Simulation summary

When monoclinic YIn2BiSeS3 (Pm, monoclinic) is calculated with r2SCAN+rVV10, the electron band mass is 0.26 m0.
When monoclinic TaVRu2Sb2 (Pm, monoclinic) is calculated with r2SCAN, the electron band mass is 0.55 m0.
We ran r2SCAN+rVV10 on triclinic CsAs2S4 (P-1, triclinic) and found that its electron band mass is 0.90 m0.
When Zn3STe2 (P63mc) is calculated with r2SCAN, the electron band mass is 0.17 m0.
We ran r2SCAN+rVV10 on HgBr2 (P-3m1) and found that its electron band mass is 0.27 m0.
When tetragonal CeYO2Br2 (P4mm, tetragonal) is calculated with r2SCAN+rVV10, the electron band mass is 2.50 m0.
We ran r2SCAN+rVV10 on triclinic SnC5ONH4SCl (P-1, triclinic) and found that its electron band mass is 5.00 m0.
When trigonal RbSrYCl6 (P-31c, trigonal) is calculated with r2SCAN+rVV10, the electron band mass is 6.40 m0.
We ran WC on monoclinic ordered Zn0.5Cd0.5O2 (P21/c, monoclinic) (remark: doubtful) and found that its electron band mass is 1.29 m0.
When orthorhombic scandium oxyfluoride (Pmmn, orthorhombic) is calculated with vdW-DF-cx (remark: doubtful), the electron band mass is 1.78 m0.
When monoclinic Rb3Sc3Te4Se2 (C2/m, monoclinic) is calculated with r2SCAN (remark: doubtful), the electron band mass is 0.71 m0.
When triclinic ordered GeSe0.75S0.25 (P-1, triclinic) is calculated with r2SCAN+rVV10, the electron band mass is 0.28 m0.
We ran r2SCAN on triclinic Gd5As2O10F (P1, triclinic) and found that its electron band mass is 4.70 m0.
We ran EV93 on rhombohedral Sc3Y2Ga2N7 (R3m, rhombohedral) (biaxial ε∥ = +1.2%, (0001) plane) and found that its electron band mass is 0.40 m0.
We ran r2SCAN on rhombohedral Na3VO4·3H2O (R3, rhombohedral) and found that its electron band mass is 8.60 m0.
We ran r2SCAN+rVV10 on C9H7NO2 (P21) and found that its electron band mass is 5.20 m0.
We ran r2SCAN+rVV10 on C2H12FN6O3P (Cm) and found that its electron band mass is 1.00 m0.
When orthorhombic RbKAuBi (Ama2, orthorhombic) is calculated with r2SCAN, the electron band mass is 0.25 m0.
When cubic NaAgTe (F-43m, cubic) is calculated with AM05, the electron band mass is 0.07 m0.
We ran r2SCAN on tetragonal Rb2CaP4O12 (I-4, tetragonal) and found that its electron band mass is 0.54 m0.
When rhombohedral Tl6UO6 (R-3, rhombohedral) is calculated with r2SCAN, the electron band mass is 7.50 m0.
We ran r2SCAN on tetragonal Sc2InAlN4 (P4mm, tetragonal) and found that its electron band mass is 0.31 m0.
When AgZnCdAlS4 (I-4) is calculated with r2SCAN, the electron band mass is 0.21 m0.
We ran r2SCAN on monoclinic Ba3YAl2O8 (P2/c, monoclinic) and found that its electron band mass is 2.80 m0.
When tetragonal MgInAlO4 (P4122, tetragonal) is calculated with r2SCAN, the electron band mass is 0.35 m0.
When monoclinic Tl2Ni2TeO6 (C2/m, monoclinic) is calculated with r2SCAN+U, the electron band mass is 0.64 m0.
We ran r2SCAN+rVV10 on RbYCuBr5 (C2/c) and found that its electron band mass is 0.92 m0.
When Rb3La3US8 (R-3m) is calculated with r2SCAN+rVV10, the electron band mass is 3.00 m0.
When orthorhombic magnesium zirconate (Pnma, orthorhombic) is calculated with r2SCAN, the electron band mass is 1.40 m0.
When monoclinic AgSeO3 (P21/m, monoclinic) is calculated with r2SCAN (remark: doubtful: two programs disagree under PBEsol), the electron band mass is 1.63 m0.
When monoclinic InSiGe2C3N (Pm, monoclinic) (lattice parameters set to GaSiGe2C3N values) is calculated with TASK, the electron band mass is 0.35 m0.
We ran r2SCAN on tetragonal CsMn4As3 (P4/mmm, tetragonal) and found that its electron band mass is 1.40 m0.